First-principles data

r2SCAN with HSE06 band edges gives N on S's site in Tb3CuSnS7 (space group P63) (site 2b at 1/3 2/3 0.81, in the growth that favours it most) (remark: further charges may be stable) a defect formation energy of the 0 charge state for E_F at the valence band edge of 2.93 eV and a defect formation energy of the -1 charge state for E_F at the valence band edge of 3.72 eV. r2SCAN with HSE06 band edges predicts that a N atom occupying an O lattice site in pseudowollastonite-type BaGeO3 (space group C2/c) (site 8f at 0.11 0.31 0.75, in the growth that favours it most) (remark: further charges may be stable) has a defect formation energy of the +2 charge state for E_F at the valence band edge of 1.87 eV, a defect formation energy of the +1 charge state for E_F at the valence band edge of 2.44 eV, a defect formation energy of the 0 charge state for E_F at the valence band edge of 2.88 eV and a defect formation energy of the -1 charge state for E_F at the valence band edge of 5.24 eV. r2SCAN with HSE06 band edges gives the Li self-interstitial in LiMg2RuH7 (space group P63/mmc) (in equilibrium with the phases into which the crystal would decompose) a defect formation energy of the +1 charge state for E_F at the valence band edge of -2.92 eV and a defect formation energy of the 0 charge state for E_F at the valence band edge of 1.27 eV. r2SCAN+rVV10 with HSE06 band edges gives N on O's site in α-Bi2O2(SeO3) (space group Aem2) (site 8d at 0.42 0.15 0.17, in the growth that favours it most) a defect formation energy of the +1 charge state for E_F at the valence band edge of 3.23 eV, a defect formation energy of the 0 charge state for E_F at the valence band edge of 4.01 eV and a defect formation energy of the -1 charge state for E_F at the valence band edge of 5.08 eV.